Simulation summary

| crystal | symmetry | theory | result |
|---|---|---|---|
| HfTa4Ru | P4mm | r2SCAN | current spin polarization (I_maj − I_min)/(I_maj + I_min) 0.00 %; ħω_p (minimum over directions) 3.38 eV; maximum directional plasma frequency ω_p,max 6.64 eV; bulk resistivity times mean free path, ρ_0λ 8.0 10⁻¹⁶ Ω m²; ρ_0λ along the optimal transport axis 6.0 10⁻¹⁶ Ω m²; ρ_0λ along the worst transport axis 23.4 10⁻¹⁶ Ω m² |
| Ba4Pt | Cmmm | r2SCAN+rVV10 | current spin polarization (I_maj − I_min)/(I_maj + I_min) 5 %; rms Fermi velocity 3.69 10⁵ m/s; ħω_p (minimum over directions) 1.81 eV; bulk resistivity times mean free path, ρ_0λ 44.5 10⁻¹⁶ Ω m²; ρ_0λ along the optimal transport axis 40.0 10⁻¹⁶ Ω m²; ρ_0λ along the worst transport axis 56.9 10⁻¹⁶ Ω m² |
| Sr2AlGeO6 | Fm-3m | r2SCAN | current spin polarization (I_maj − I_min)/(I_maj + I_min) -76 %; ħω_p (minimum over directions) 2.32 eV; maximum directional plasma frequency ω_p,max 2.32 eV; bulk resistivity times mean free path, ρ_0λ 23.6 10⁻¹⁶ Ω m²; ρ_0λ along the optimal transport axis 23.6 10⁻¹⁶ Ω m²; ρ_0λ along the worst transport axis 23.6 10⁻¹⁶ Ω m² |
| L12 CeAl3 | - | r2SCAN | current spin polarization (I_maj − I_min)/(I_maj + I_min) 0.00 %; ħω_p (minimum over directions) 4.37 eV; maximum directional plasma frequency ω_p,max 4.37 eV; bulk resistivity times mean free path, ρ_0λ 13.2 10⁻¹⁶ Ω m²; ρ_0λ along the optimal transport axis 13.2 10⁻¹⁶ Ω m²; ρ_0λ along the worst transport axis 13.2 10⁻¹⁶ Ω m² |